With r2SCAN+rVV10, we obtain for CaRuB in P4/nmm a layer strain when freed of 1.0 %, a layer spacing in the crystal of 7.96 Å and a shortest contact between layers of 4.41 Å.